1. Sn2CaO5 in Cmcm: DFT-r2SCAN strongest infrared line 478 cm-1, strongest infrared line's intensity 891 km/mol, total infrared intensity 5559 km/mol, highest polar longitudinal frequency 748 cm-1
2. Mo2TiZr3N6 in C2/m: r2SCAN+D3(BJ) density of states within about 0.4 eV of the Fermi level 0.388 states/eV per atom
3. SnCSi in Imm2, -1.2% (001) biaxial strain: TM density of states within about 0.2 eV of the Fermi level 0.200 states/eV per atom
4. Sm(SeO3)Cl in Pnma, at 300 K: DFT-r2SCAN lattice thermal conductivity 1.7 W/(m K), isotopically pure lattice thermal conductivity 1.7 W/(m K), lattice thermal conductivity in 100 nm grains 1.4 W/(m K), lattice thermal diffusivity 0.98 mm²/s, isochoric heat capacity 1.72 MJ/(m³ K), heat capacity weighted anharmonic linewidth percent of frequency 3.8
5. KTcP in P4/nmm: r2SCAN+rVV10 field gradient Vzz (K) -0.87 ×10²¹ V/m², field gradient's asymmetry (K) 0.00, quadrupole coupling size (K) 1.27 MHz, highest NQR line (K) 0.633 MHz, field gradient Vzz (Tc) 8.24 ×10²¹ V/m², field gradient's asymmetry (Tc) 0.00
6. MgCdSeTe in Pmn2_1, cell parameters taken from HgMgSeTe: WC electron effective mass 0.11 m_e
7. TiCu2Al in P4/mmm: DFT-PBEsol computed band gap 0.00 eV
8. PdV5 in Cmmm, under 4.5 GPa pressure: r2SCAN+SOC density of states within about 0.2 eV of the Fermi level 0.832 states/eV per atom
9. P63/mmc Hf(0001) on Fm-3m CaF2(111): r2SCAN+rVV10 with HSE06 band edges (remark: this method failed a lab check: a barrier's change between two metals on one substrate) electron barrier 2.01 eV, hole barrier 7.48 eV
10. Ga3BNAs3 in Pmm2: DFT-PBEsol elastic Debye temperature 418.2 K
11. Ni2LaSi in R-3m: DFT-r2SCAN (remark: metallic, and in good metals electrons carry most of the heat) electronic thermal conductivity by Wiedemann Franz at 300 K 45 W/(m K), bulk over shear modulus 3.83, longitudinal sound speed 4.64 km/s, transverse sound speed 2.04 km/s, mean sound speed 2.31 km/s, Debye temperature 265 K, minimum lattice thermal conductivity 0.72 W/(m K)
12. Ca2RuO4 in Pbca: r2SCAN shifted to the HSE06 gap refractive index at 589 nm (along a) 3.58, refractive index at 589 nm (along b) 3.64, refractive index at 589 nm (along c) 2.44
13. NiB on ZnO(10-10): DFT-r2SCAN interface energy 0.85 J/m²
14. MgMn2P2O8 in P1: r2SCAN+U hole mass (at 10° from the normal to the ac plane) 7.0 m_e, hole mass (at 18° from the normal to the ab plane) 12 m_e, hole mass (at 18° from a) 15 m_e
15. MgTi5S10 in P-1: DFT-r2SCAN nearest neighbours (Ti–S) 2.36 Å, nearest neighbours (Mg–S) 2.56 Å
16. IrRh2CoLa6 in R3: DFT-r2SCAN nearest neighbours (La–Co) 2.79 Å, nearest neighbours (La–Rh) 2.86 Å, nearest neighbours (La–Ir) 2.90 Å
17. BiMgBaF in P4/nmm: r2SCAN+rVV10 with HSE06 band edges n type limit below conduction band -0.19 eV
18. In7Si2 in P2_1/c: DFT-r2SCAN formation energy 0.01 eV/atom
19. Ge2Te3 in R-3m: r2SCAN+D4 shear modulus 8 GPa, Young's modulus 21 GPa
20. BaAs2 in Pc, valence-band holes: HSE06 with spin–orbit coupling highest power factor over relaxation time (300 K) 13 ×10¹⁰ W/(m K² s), highest power factor over relaxation time (600 K) 23 ×10¹⁰ W/(m K² s), highest power factor over relaxation time (900 K) 30 ×10¹⁰ W/(m K² s)
21. GaAlO2 in Imm2: DFT-PBEsol computed band gap 2.61 eV
22. β-Si3N4, Ge–H complex (Ge_Si–H_i): DFT-HSE06 (remark: some electrons of Ge_Si–H_i(-3) may be the host's own; shallow levels aren't counted) lowest stable charge -3 e
23. CuMoNbTi in F-43m, -0.5% (001) biaxial strain: PET-MAD-S 1.6 (machine-learned potential) lowest optical phonon at the zone centre (negative if imaginary) 166.9 cm⁻¹
24. Hf4C2SiSn in P-6m2: PET-OMAD-S (machine-learned potential) lowest optical phonon at the zone centre (negative if imaginary) 56.28 cm⁻¹